When chalcopyrite silver aluminium telluride is calculated with Meep, on r2SCAN with the gap of HSE06, the wire-grid extinction ratio at 193 nm is 21.4 dB and the wire-grid transmittance at 193 nm is 30 %.

When CaZn2N2 (P-3m1, trigonal) (gap: HSE06, wavelength: 193, period: 100, width: 30, height: 150) is calculated with an index that was given by hand (remark: with an index that was given by hand), the wire-grid extinction ratio at 193 nm is 59.8 dB, the wire-grid transmittance at 193 nm is 28 %, the film's refractive index n at 193 nm is 2.20 and the film's extinction coefficient k at 193 nm is 1.17.

When LaIrSb3 (Pbcm, orthorhombic) (gap: HSE06, wavelength: 193, period: 100, width: 30, height: 150) is calculated with Meep, on r2SCAN, the wire-grid extinction ratio at 193 nm is 19.3 dB and the wire-grid transmittance at 193 nm is 31 %.

We ran an index that was given by hand on MnFe3Al4 (I4/mmm, tetragonal) (gap: HSE06, wavelength: 193, period: 100, width: 30, height: 150) (remark: with an index that was given by hand) and found that its wire-grid extinction ratio at 193 nm is 21.5 dB, its wire-grid transmittance at 193 nm is 34 %, its film's refractive index n at 193 nm is 1.74 and its film's extinction coefficient k at 193 nm is 2.61.

When La6FePb2 (Fm-3m, cubic) is calculated with Meep, on r2SCAN, the wire-grid extinction ratio at 193 nm is 6.0 dB and the wire-grid transmittance at 193 nm is 27 %.